First-principles data

HSE run on Na3InCr2O6 (space group C2/m, monoclinic) finished: computed E_g^dir = 4.82 eV
GGA-PBEsol run on SrRh2Sb2 (space group P3_221, trigonal) finished: computed E_gap = 0.00 eV
r²SCAN+U+rVV10 run on Rb3NaMnCl6 (space group R-3m, rhombohedral) finished: average QTAIM charge of Rb = 0.87 e, average QTAIM charge of Na = 0.88 e, average QTAIM charge of Mn = 1.43 e, average QTAIM charge of Cl = -0.82 e
r²SCAN+rVV10 run on orthorhombic BaPd (010)/cubic CdTe (110) finished: closest atomic contact across the interface = 2.65 Å, interfacial dipole = -2.26 eV
r²SCAN run on SrGeIrO6 (space group P-31c, trigonal) finished: compression modulus = 112 GPa
r²SCAN+rVV10 run on BaCeBr6 (space group Cc, monoclinic) finished: E_hull = 52 meV atom⁻¹, cohesive energy E_c = 3.94 eV/atom, D_calc = 4.19 g/cc
r²SCAN+rVV10 run on BiCuIn4Se8 (space group R3m, rhombohedral) finished: color coordinate L* = 65, CIE a* = 0.00, CIELAB b* (+ yellow, − blue) = -2, chroma in the CIE L*a*b* colour space = 2
DFT-LDA run on SiO2 (space group C2), Sb substituting for Si (site 4 of 4), 12.5% Sb finished: total spin magnetic moment of the cell = 1 μB, largest local spin magnetic moment μ_spin = 0.378 μB